DFT results

1. Gd2PCl2 in P-3m1: r2SCAN+rVV10 cell volume (Z = 1) 126.9 Å³, volume per atom 25.37 Å³
2. Ti2WNbC4 in P4mm: PET-MAD-S 1.6 (machine-learned potential) cell volume 84.10 Å³, number of atoms in the cell 8, volume per atom 10.51 Å³
3. GeBN2Cl in P21: r2SCAN+rVV10 cell volume 342.6 Å³, number of formula units Z 4
4. Pb2SnHg2Te5 (lead tin mercury telluride) in R3m: r2SCAN cell volume (hexagonal axes, Z = 3) 949.4 Å³
5. CdZn3Te4 (cadmium zinc telluride) in P-4m2: Stillinger-Weber (force field) cell volume 237.7 Å³, number of formula units Z 1
6. K4BiNp3S8 (potassium bismuth neptunium sulfide) in R-3m: r2SCAN+rVV10 cell volume (hexagonal axes) 1296 Å³, number of atoms in the cell 48, volume per atom 27.00 Å³
7. BaRh5Sb3 (barium rhodium antimonide) in Cmcm: r2SCAN cell volume (Z = 4) 737.3 Å³, volume per atom 20.48 Å³
8. Ba2SrNBi in P4/mmm: PET-MAD-S 1.6+D3(BJ) (machine-learned potential) cell volume (Z = 1) 156.4 Å³